Simulation summary

Mg<sub>19</sub>Sr<sub>5</sub>Ge<sub>12</sub> (space group P-62m) was studied in r2SCAN, where its energy above hull equals 1 meV/atom, its cohesive energy equals 2.92 eV/atom, its states at Fermi level equals 0.06 per eV per atom, its unenhanced Sommerfeld coefficient equals 5.0 mJ/(mol K²) and its density equals 3.63 g/cm³.
MnNiRuGa (space group F-43m) was studied in r2SCAN, where its energy above hull equals 22 meV/atom, its cohesive energy equals 4.60 eV/atom, its states at Fermi level equals 0.30 per eV per atom, its unenhanced Sommerfeld coefficient equals 2.80 mJ/(mol K²) and its density equals 9.25 g/cm³.
Within r2SCAN, Zn<sub>2</sub>Sr<sub>3</sub> (space group R-3c) is found to have an energy above hull of 56 meV/atom, a cohesive energy of 1.77 eV/atom, a states at Fermi level of 0.56 per eV per atom, an unenhanced Sommerfeld coefficient of 6.65 mJ/(mol K²) and a density of 3.46 g/cm³.
Within r2SCAN, Sc5CoCu2 (space group Pbam) is found to have an energy above hull of 53 meV/atom, a cohesive energy of 4.26 eV/atom, a states at Fermi level of 0.79 per eV per atom, an unenhanced Sommerfeld coefficient of 14.88 mJ/(mol K²) and a density of 4.63 g/cm³.
Rh<sub>2</sub>K<sub>3</sub>O<sub>6</sub> (space group R-3) was studied in r2SCAN, where its energy above hull equals 0.0 meV/atom, its cohesive energy equals 4.04 eV/atom, its states at Fermi level equals 0.11 per eV per atom, its unenhanced Sommerfeld coefficient equals 2.8 mJ/(mol K²) and its density equals 3.95 g/cm³.
Within r2SCAN, GaNi<sub>6</sub>As (space group P4/mmm) is found to have an energy above hull of 25 meV/atom, a cohesive energy of 4.43 eV/atom, a states at Fermi level of 0.56 per eV per atom, an unenhanced Sommerfeld coefficient of 10.64 mJ/(mol K²) and a density of 9.31 g/cm³.
Within r²SCAN+rVV10, Te (tellurium) (space group Pnnm) is found to have an energy above hull of 107 meV/atom, a cohesive energy of 2.40 eV/atom, a states at Fermi level of 0.48 per eV per atom, an unenhanced Sommerfeld coefficient of 1.12 mJ/(mol K²), a density of 6.40 g/cm³ and a formation energy with spin-orbit coupling of 0.098 eV/atom. Experiment gives Te (P3121) a cohesive energy of 2 eV per atom. Experiment gives Te (amorphous) a formation enthalpy of 2.7 kcal/mol (298 K, amorphous precipitate). Experiment gives Te (hexagonal (trigonal symmetry), P3121) a density of 6.24 g/cm³ (298 K).
Within r2SCAN, NbHf<sub>2</sub>Mg<sub>3</sub>N<sub>6</sub> (space group C2/m) is found to have an energy above hull of 56 meV/atom, a cohesive energy of 5.92 eV/atom, a states at Fermi level of 0.16 per eV per atom, an unenhanced Sommerfeld coefficient of 4.6 mJ/(mol K²), a density of 7.68 g/cm³ and a formation energy with spin-orbit coupling of -1.500 eV/atom.